## sodium bismuth fluoride (NaBiF6) [R-3]
HSE06 results
total spin moment: 0.00 μB/formula unit

## NiCo2Cu2Al intermetallic [Imm2]
HSE06 results
remark: another spin order may be lower
net magnetic moment: 4.70 μB per formula unit

## Zr4Ga3Ge [Pmm2]
r²SCAN results
total spin moment per formula unit: 0.00 μB

## Ba4MnNbO8 [Cmmm]
r²SCAN results
total spin moment: 0.00 μB/formula unit

## ScRh2Ga intermetallic [Fm-3m]
r²SCAN results
total spin moment: 0.00 μB per formula unit

## Be5C2H2 [P63mc]
r²SCAN results
magnetic moment: 0.00 μB/formula unit

## γ′-Ni3Al [Pm-3m]
RPBE results
magnetic moment: 0.78 μB/formula unit

## barium cadmium hydride (BaCdH4) [I-42m]
r²SCAN results
magnetic moment per formula unit: 0.00 μB